Na2CaP2O7 (P-1) was studied in r²SCAN, where its effective mass of electrons equals 0.54 m₀.
Bi₂TeO₆ (#64) (at 6 GPa) was studied in r²SCAN, where its effective mass of electrons equals 0.50 m₀.
Pb3Bi2Se6 (R-3m) was studied in r2SCAN+rVV10, where its effective mass of electrons equals 0.23 m₀.
Sr₅Sn₂P₆ (#55) was studied in r2SCAN+rVV10, where its effective mass of electrons equals 0.18 m₀.
Within r2SCAN+rVV10, RbAgNpTe₃ (#63) is found to have an effective mass of electrons of 5.40 m₀.
KMnO₂ (#11) was studied in r2SCAN+U, where its effective mass of electrons equals 2.00 m₀.
LiBiIn₄S₈ (#160) was studied in r²SCAN, where its effective mass of electrons equals 0.17 m₀.
Within r2SCAN+rVV10, C₈H₁₀CdClN₅O₂S₂ (#4) is found to have an effective mass of electrons of 1.80 m₀.
Within r²SCAN, InAl₂CrSe₆ (#15) is found to have an effective mass of electrons of 7.00 m₀.
Within r2SCAN+rVV10, C₆H₉ClN₂O₆S (#4) is found to have an effective mass of electrons of 2.80 m₀.
Hg₃CdF₈ (#221) was studied in r²SCAN, where its effective mass of electrons equals 0.35 m₀.
Within r2SCAN+SOC, InAl3P2Sb2 (C2) is found to have an effective mass of electrons of 0.36 m₀.
NaBa₄P₃O (#140) was studied in r2SCAN+rVV10, where its effective mass of electrons equals 0.60 m₀.
C₁₂H₁₂AlCl₂N (#4) was studied in r2SCAN+rVV10, where its effective mass of electrons equals 5.00 m₀.
Within r2SCAN+rVV10, FrLaZnSe3 (Cmcm) is found to have an effective mass of electrons of 0.34 m₀.
Within r2SCAN+rVV10, Rb₂SrPbCl₆ (#14) is found to have an effective mass of electrons of 1.30 m₀.
Rb₂Pa(PO₄)₂ (#147) was studied in r²SCAN, where its effective mass of electrons equals 8.30 m₀.
RbCoO₂ (#194) was studied in GGA-PBEsol (remark: doubtful), where its effective mass of electrons equals 1.48 m₀.
beta-Bi₂O₃ was studied in r²SCAN, where its effective mass of electrons equals 0.36 m₀.
Within r²SCAN, Pb₂LaSbO₆ (#148) is found to have an effective mass of electrons of 0.47 m₀.
Within AM05, B7N2P5 (I-4m2) is found to have an effective mass of electrons of 0.31 m₀.
Within r²SCAN, Na5Eu4Si4O16F (I-4) is found to have an effective mass of electrons of 29.00 m₀.
MnZnGa4O8 (F-43m) (+1% biaxial strain in the (111) plane) was studied in GGA-PBEsol, where its effective mass of electrons equals 0.20 m₀.
CN (#58) was studied in GGA-PBEsol (remark: doubtful: the k-points may have missed a band edge, or a crossing of bands), where its effective mass of electrons equals 0.97 m₀.
Na₃LaCe₂Se₆ (#12) was studied in r2SCAN+rVV10, where its effective mass of electrons equals 6.90 m₀.
LuNbO4 (P21/c) was studied in GGA-PBEsol (remark: doubtful), where its effective mass of electrons equals 0.66 m₀.
Within r2SCAN+U+rVV10, MgCr₂F₁₂ (#2) is found to have an effective mass of electrons of 9.70 m₀.
Rb2CsIrO6 (Fm-3m) was studied in MS0, where its effective mass of electrons equals 1.37 m₀.
Within r2SCAN+rVV10, Cs₂PbCd₂Te₄ (#12) is found to have an effective mass of electrons of 0.45 m₀.
Ni2GaO2(BO3) (Pbam) was studied in r2SCAN+U, where its effective mass of electrons equals 5.50 m₀.
ZnHg4SSe4 (Imm2) was studied in HISS, where its effective mass of electrons equals 0.05 m₀.
Within r2SCAN, without spin-orbit coupling, over all directions, Ba₃SrO₄ (#221) is found to have an effective mass of electrons of 0.51 m₀.